When ordered Si0.5Sn0.25Ge0.25 (P-4m2, No. 115) is calculated with DFT-LDA, the unit cell volume (4 atoms) is 95.06 Å³.